{"compound": "monoclinic CaCuMgVSe4", "space_group": "P21/m, no. 11", "method": "DFT-r2SCAN", "volume of the conventional unit cell (16 atoms) [Å³]": 355.0, "volume per atom [Å³]": 22.19}
{"compound": "rhombohedral ordered Ca2NCl0.5I0.5", "space_group": "R-3m, no. 166", "method": "PET-OMat-S (machine-learned potential)", "conventional cell volume (hexagonal axes) [Å³]": 510.0, "number of atoms in the cell": 24}